First-principles data

1. α-aluminium oxide, hafnium incorporated on the aluminum sublattice complexed with fluorine incorporated on the oxygen sublattice: HSE06 (remark: some electrons of F_O–Hf_Al(-4) may be the host's own; some electrons of Hf_Al(-2) may be the host's own) E$_{b}$ for (F$_\text{O}$-Hf$_\text{Al}$)$^{-4}$ formed from F$_\text{O}^{-1}$ + Hf$_\text{Al}^{-2}$ + e⁻ (positive if bound) 2.85 eV
2. hafnium dioxide (Pca2$_{1}$, #29), fluorine incorporated on the oxygen sublattice complexed with aluminum incorporated on the hafnium sublattice: HSE06 (remark: the host may rearrange around Al_Hf–F_O(+2); the host may rearrange around Al_Hf(+1)) E$_{b}$ for Fermi level at the host's own trapped hole's level (positive if bound) 0.11 eV
3. ordered Hf$_{0.5}$Zr$_{0.5}$O$_{2}$ (Pc, #7), zirconium vacancy defect complexed with tantalum incorporated on the hafnium sublattice, ordered mixed crystal: PBE0 (remark: Ta_Hf–v_Zr(+1) can rearrange into a lower defect; the host may rearrange around Ta_Hf–v_Zr(+1); Ta_Hf–v_Zr can rearrange into a lower defect; v_Zr(0) can rearrange into a lower defect; the host may rearrange around v_Zr(0); v_Zr can rearrange into a lower defect) E$_{b}$ for (Ta$_\text{Hf}$-Vac$_\text{Zr}$)$^{+1}$ formed from Ta$_\text{Hf}^{+1}$ + Vac$_\text{Zr}^{0}$ (positive if bound) 0.31 eV
4. baddeleyite (zirconium oxide), zirconium vacancy defect complexed with fluorine incorporated on the oxygen sublattice: HSE06 (remark: F_O–v_Zr can rearrange into a lower defect; v_Zr can rearrange into a lower defect) E$_{b}$ for Fermi level in the middle of the gap (positive if bound) 1.60 eV, E$_{b}$ for Fermi level at the conduction band minimum (positive if bound) 1.47 eV
5. gallium(III) nitride, lithium incorporated on the gallium sublattice complexed with calcium incorporated on the gallium sublattice: HSE06 (remark: the host may rearrange around Ca_Ga–Li_Ga(0)) E$_{b}$ for neutral pair from neutral constituents (positive if bound) 1.66 eV
6. β-silicon nitride, oxygen interstitial defect complexed with an oxygen interstitial defect: PBE0 (remark: O_i–O_i can rearrange into a lower defect) E$_{b}$ for (O$_\text{i}$-O$_\text{i}$)$^{0}$ formed from O$_\text{i}^{0}$ + O$_\text{i}^{0}$ (positive if bound) 1.26 eV, E$_{b}$ for (O$_\text{i}$-O$_\text{i}$)$^{-1}$ formed from O$_\text{i}^{-1}$ + O$_\text{i}^{0}$ (positive if bound) 1.83 eV